Computed values

At the vdW-DF2 level, Nb10GaGe [C2/m] shows a unit cell volume of 449.7 Å³, a number of formula units Z of 2 and a volume per atom of 18.74 Å³.